{"compound": "β-Ga2O3", "space_group": "#12", "system": "carbon–silicon complex (C_O–Si_Ga)", "method": "r2SCAN", "remark": "C_O–Si_Ga(+5) may not be converged", "metastable trap level Et − Ev (+5/+4) [eV]": 1.65}